Computed values

With PET-OMAD-S (machine-learned potential), we obtain for TiRhAl2 (P-6m2) a lowest optical phonon at the zone centre (negative if imaginary) of 129.9 cm⁻¹, a mean linear thermal expansion coefficient at 300 K of 12.94 10⁻⁶/K, a thermal expansion coefficient across the c axis at 300 K of 9.061 10⁻⁶/K, a thermal expansion coefficient along the c axis at 300 K of 20.69 10⁻⁶/K, a mean Grüneisen parameter at 300 K of 1.859 and a heat capacity at constant pressure at 300 K of 92.24 J/(mol K). Calculations on monoclinic HfMoSn2Se8 (C2/m) with PBEsol+DMFT (remark: not the ground state) yield an electronic heat capacity coefficient γ of 36.64 mJ/(mol K²). Calculations on monoclinic Ti2CuZn8 (C2/m) with r2SCAN yield an energy above hull of 82 meV/atom, a cohesive energy of 2.39 eV/atom, a states at Fermi level of 0.33 per eV per atom, an unenhanced Sommerfeld coefficient of 8.7 mJ/(mol K²) and a density of 7.21 g/cm³. With r2SCAN+rVV10, we obtain for tetragonal Zn2SnTe4 (P-42m) an isochoric heat capacity (50 K) of 82.6 J/(mol K), an isochoric heat capacity (100 K) of 135.1 J/(mol K), an isochoric heat capacity (200 K) of 162.4 J/(mol K), an isochoric heat capacity (298 K) of 169.4 J/(mol K), an isochoric heat capacity (600 K) of 172.9 J/(mol K) and an isochoric heat capacity (1000 K) of 174.3 J/(mol K). Calculations on tetragonal Hf3TaNi12 (P4/mmm) with r2SCAN yield an energy above hull of 72 meV/atom, a cohesive energy of 5.57 eV/atom, a states at Fermi level of 0.73 per eV per atom, an unenhanced Sommerfeld coefficient of 27.4 mJ/(mol K²), a density of 11.79 g/cm³ and a formation energy with spin-orbit coupling of -0.398 eV/atom. Calculations on LaEu2Rh (Cmcm) with r2SCAN yield an energy above hull of 0.0 meV/atom, a cohesive energy of 3.84 eV/atom, a states at Fermi level of 0.59 per eV per atom, an unenhanced Sommerfeld coefficient of 5.56 mJ/(mol K²) and a density of 6.95 g/cm³. With r2SCAN, we obtain for trigonal TaWMn4 (P-3m1) an energy above hull of 59 meV/atom, a cohesive energy of 4.80 eV/atom, a states at Fermi level of 0.75 per eV per atom, an unenhanced Sommerfeld coefficient of 10.68 mJ/(mol K²), a density of 11.74 g/cm³ and a formation energy with spin-orbit coupling of 0.006 eV/atom. Calculations on amorphous C56B35N9 at 2.720 g/cm³ with r2SCAN+rVV10 (remark: a learned potential made the glass) yield a vibrational entropy at 300 K of 0.678 k_B per atom and a zero-point energy of 148 meV/atom.